Compound & Space group & Functional & Result \\
\hline
VHo2PO8 & No. 119 & PBE+U & unit cell volume (24 atoms) 309.6 Å³ \\
Pd3CaSr2Si6 & No. 12 & DFT (PBEsol) & unit cell volume (24 atoms) 473.6 Å³; volume per atom 19.73 Å³ \\
In3BN2As2 & No. 8 & OFR2 & conventional cell volume 288.2 Å³; number of formula units Z 2 \\
Au2Ca2AsP & No. 12 & BEEF-vdW & unit cell volume 543.2 Å³; number of formula units Z 4 \\
alpha-ditantalum carbide & No. 164 & MACE-MPA-0 (machine-learned potential) & cell volume V (Z = 1) 41.46 Å³ \\
ScMgN & No. 129 & r2SCAN meta-GGA & unit cell volume (Z = 2) 87.90 Å³ \\
MnP4O12 & No. 14 & r2SCAN+U & cell volume V (Z = 2) 407.7 Å³ \\
TiMnLiI6 & No. 149 & r2SCAN+U+rVV10 & unit cell volume (Z = 1) 298.4 Å³ \\
TlAuTe2 & No. 122 & DFT (PBEsol) & conventional cell volume (Z = 4) 538.1 Å³ \\
In3Cu5Ni4 & No. 156 & DFT (PBEsol) & unit-cell volume 156.8 Å³; number of atoms in the cell 12; volume per atom 13.07 Å³ \\
Au2AgPSe4 & No. 121 & vdW-DF3-opt1 & volume of the unit cell 392.4 Å³; number of atoms in the cell 16 \\
AlAgTa & No. 107 & HSE03 & unit-cell volume (6 atoms) 100.2 Å³ \\